crystal, symmetry, system, measured, method, result
Ni2LaSrAs2, P-3m1, -, -, r2SCAN, EFG tensor eigenvalue V_zz for Sr -3.47 ×10²¹ V/m²; (V_xx − V_yy)/V_zz at the Sr site 0.00; magnitude of C_Q(Sr) 25.6 MHz; highest ν_NQR(Sr) 4.27 MHz; EFG tensor eigenvalue V_zz for La -4.70 ×10²¹ V/m²; (V_xx − V_yy)/V_zz at the La site 0.00
Hf2SnSSe5, P3m1, -, -, r²SCAN+D3(BJ), min. optical phonon freq. at Γ (imag. as negative) 17.42 1/cm
Ba5AcS6, C2/m, -, -, r²SCAN+rVV10, theoretical E_gap with SO coupling 0.00 eV
NiLaAs2 (100), P4/nmm, 9.9 Å film, -, PBEsol+DMFT, highest long-lived on-site d-electron moment in the paramagnetic (PM) phase 0.147 μB; max. instantaneous d moment 1.006 μB; QP mass enhancement 1.238
PaYSe4, C2/m, -, -, HSE06, theoretical electronic band gap 1.92 eV
cryolite-type CuNa3F6, P2_1/c, -, -, r²SCAN+rVV10, formation energy from the elements -2.56 eV per atom
Zn5Au4, I4/mmm, -, -, r2SCAN, "absorption cross section per particle volume (C_abs/V) for a small sphere immersed in water, 400 to 700 nm 13 μm²/μm³; absorption cross section per particle volume (C_abs/V) for a small sphere immersed in water, 700 to 1350 nm 2.0 μm²/μm³"
tricalcium divanadate, C2/m, -, Ca3V2O8 (R3c): refractive index 1.89 (single crystal), HSE06+BSE, binding energy E_bind of the lowest momentum-direct exciton 1.813 eV; photon energy of the first optically allowed exciton resonance 3.968 eV; index of refraction n at a wavelength of 589 nm accounting for electron-hole attraction 2.028